DFT results

Calculations on AgHf4N3 (R-3m, #166) with r²SCAN yield a 450 nm reflectance of 66 %, a 550 nm reflectance of 61 %, a 633 nm reflectance of 67 % and a 650 nm reflectance of 67 %.
Calculations on a film of NaBr(110) on RuAs2(010) with r2SCAN+rVV10 yield an ideal work of separation of 0.326 J/m², a minimum interfacial distance of 2.78 Å and an interfacial dipole of -1.15 eV.
With HSE06, we obtain for Zr on Er's site in Er2MgSe4 (Fd-3m) (remark: further charges may be stable; 4f levels left out) a (1+/0) donor level above the valence band of 1.87 eV and a (1+/0) donor level below the conduction band of 0.31 eV.
Calculations on CdInZr6 (F4132, #210) (2/2 SL) with r²SCAN yield a cell volume per atom of 22.3 A^3/atom.
Calculations on TiCu2Al (Fm-3m) (+1.5% uniaxial strain along [110]) with EAM (force field) yield a wavenumber of the lowest-lying optical phonon at the Brillouin zone centre (negative if imaginary) of 152.7 cm⁻¹.
With r2SCAN+D3(BJ), we obtain for dimorphite (As4S3) (Pnma) (+0.5% biaxial strain in the (001) plane) an effective mass of electrons of 1.00 m₀.
With HSE06, we obtain for Fe at the Si position in LaSiO glass (atomic ratio La:Si:O = 18.2:18.2:63.6) (mean across sites) (remark: this method failed its lab check; a learned potential made the glass; only 3 of 6 sites gave a value) a U_eff (q = 0) of 0.86 eV.
Calculations on GaO3Si (C2/c, #15) (spin-restricted) with r²SCAN yield a theoretical density of 4.33 g/cm3 and an atomization energy per atom of 5.53 eV per atom.